Computed values

According to DFT-PBEsol, FeCoPtNi (No. 47) has a unit cell volume of 47.66 Å³ and a number of atoms in the cell of 4.